Simulation summary

Within r2SCAN with spin–orbit coupling, n-type carriers in BaAgAs [P6_3/mmc, #194] (remark: The undoped crystal's own electrons and holes change the coefficient by 10 μV/K or more up to 10¹⁸ per cm³ at 600 K and up to 10¹⁹ at 900 K, and the second set's often at heavier doping and lower temperature too. Those values, of which some even have their sign reversed, hang on the gap, and on giving electrons and holes the same relaxation time. r2SCAN usually makes a gap too narrow. HSE06 gives these bands a gap of 0.65 eV) is found to have a highest power factor over relaxation time (300 K) of 18 ×10¹⁰ W/(m K² s), a highest power factor over relaxation time (600 K) of 56 ×10¹⁰ W/(m K² s) and a highest power factor over relaxation time (900 K) of 96 ×10¹⁰ W/(m K² s).
Within r2SCAN with spin–orbit coupling, holes in Ag2HgSnSeS3 [Cm] (remark: The undoped crystal's own electrons and holes change the coefficient by 10 μV/K or more up to 10¹⁸ per cm³ at 300 K, up to 10¹⁹ at 600 K and up to 10²⁰ at 900 K, and the second set's often at heavier doping and lower temperature too. Those values, of which some even have their sign reversed, hang on the gap, and on giving electrons and holes the same relaxation time. r2SCAN usually makes a gap too narrow. HSE06 gives these bands a gap of 0.83 eV) is found to have a highest power factor over relaxation time (with a coefficient of at least 100 microvolt per K, 300 K) of 14 ×10¹⁰ W/(m K² s).
P-type carriers in CaNiF6 [R-3, #148] was studied in r2SCAN+U with spin–orbit coupling (remark: The holes are so heavy that they may hop rather than move in bands, which the calculation assumes), where its highest power factor over relaxation time (300 K) equals 23 ×10¹⁰ W/(m K² s), its highest power factor over relaxation time (600 K) equals 24 ×10¹⁰ W/(m K² s) and its highest power factor over relaxation time (900 K) equals 21 ×10¹⁰ W/(m K² s).
Within HSE06 with spin–orbit coupling, n-type carriers in Ba3In2P4 [C2/c, #15] is found to have a highest power factor over relaxation time (300 K) of 17 ×10¹⁰ W/(m K² s), a highest power factor over relaxation time (600 K) of 33 ×10¹⁰ W/(m K² s) and a highest power factor over relaxation time (900 K) of 41 ×10¹⁰ W/(m K² s).
Electrons in Ba7SrTi8O24 [I4mm] was studied in r2SCAN with spin–orbit coupling, where its highest power factor over relaxation time (300 K) equals 10 ×10¹⁰ W/(m K² s), its highest power factor over relaxation time (600 K) equals 24 ×10¹⁰ W/(m K² s) and its highest power factor over relaxation time (900 K) equals 37 ×10¹⁰ W/(m K² s).
N-type carriers in In4GeS3 [I4/mmm, #139] was studied in r2SCAN with spin–orbit coupling (remark: The undoped crystal's own electrons and holes change the coefficient by 10 μV/K or more up to 10²¹ per cm³ at 300 K, up to 10²¹ at 600 K and up to 10²¹ at 900 K, and the second set's often at heavier doping and lower temperature too. Those values hang on the overlap, and on giving electrons and holes the same relaxation time. r2SCAN can close a real gap. HSE06 gives these bands no gap), where its highest power factor over relaxation time (300 K) equals 0.33 ×10¹⁰ W/(m K² s), its highest power factor over relaxation time (600 K) equals 1.3 ×10¹⁰ W/(m K² s) and its highest power factor over relaxation time (900 K) equals 2.9 ×10¹⁰ W/(m K² s).
N-type carriers in MgHgTe2 [R3m, #160] was studied in HSE06 with spin–orbit coupling, where its highest power factor over relaxation time (300 K) equals 1.1 ×10¹⁰ W/(m K² s), its highest power factor over relaxation time (600 K) equals 3.0 ×10¹⁰ W/(m K² s) and its highest power factor over relaxation time (900 K) equals 5.6 ×10¹⁰ W/(m K² s).
Within HSE06 with spin–orbit coupling, p-type carriers in ZnHfN2 [I4_1/amd, #141] is found to have a highest power factor over relaxation time (300 K) of 16 ×10¹⁰ W/(m K² s), a highest power factor over relaxation time (600 K) of 43 ×10¹⁰ W/(m K² s) and a highest power factor over relaxation time (900 K) of 67 ×10¹⁰ W/(m K² s).
Within r2SCAN with spin–orbit coupling, p-type carriers in SrZnPF [P4/nmm, #129] (remark: The undoped crystal's own electrons and holes change the coefficient by 10 μV/K or more up to 10¹⁸ per cm³ at 900 K, and the second set's often at heavier doping and lower temperature too. Those values hang on the gap, and on giving electrons and holes the same relaxation time. r2SCAN usually makes a gap too narrow. HSE06 gives these bands a gap of 1.69 eV) is found to have a highest power factor over relaxation time (300 K) of 28 ×10¹⁰ W/(m K² s), a highest power factor over relaxation time (600 K) of 53 ×10¹⁰ W/(m K² s) and a highest power factor over relaxation time (900 K) of 73 ×10¹⁰ W/(m K² s).
Within r2SCAN with spin–orbit coupling, p-type carriers in hexagonal CdTe (remark: The undoped crystal's own electrons and holes change the coefficient by 10 μV/K or more up to 10¹⁸ per cm³ at 900 K, and the second set's often at heavier doping and lower temperature too. Those values hang on the gap, and on giving electrons and holes the same relaxation time. r2SCAN usually makes a gap too narrow. HSE06 gives these bands a gap of 1.32 eV) is found to have a highest power factor over relaxation time (300 K) of 5.2 ×10¹⁰ W/(m K² s), a highest power factor over relaxation time (600 K) of 15 ×10¹⁰ W/(m K² s) and a highest power factor over relaxation time (900 K) of 26 ×10¹⁰ W/(m K² s).
P-type carriers in CuGaOS [P2_1/c, #14] was studied in HSE06 with spin–orbit coupling, where its highest power factor over relaxation time (300 K) equals 23 ×10¹⁰ W/(m K² s), its highest power factor over relaxation time (600 K) equals 46 ×10¹⁰ W/(m K² s) and its highest power factor over relaxation time (900 K) equals 62 ×10¹⁰ W/(m K² s).
P-type carriers in BaYF5 [C2/c, #15] was studied in HSE06 with spin–orbit coupling (remark: The holes are so heavy that they may hop rather than move in bands, which the calculation assumes), where its highest power factor over relaxation time (300 K) equals 6.8 ×10¹⁰ W/(m K² s), its highest power factor over relaxation time (600 K) equals 9.9 ×10¹⁰ W/(m K² s) and its highest power factor over relaxation time (900 K) equals 10 ×10¹⁰ W/(m K² s).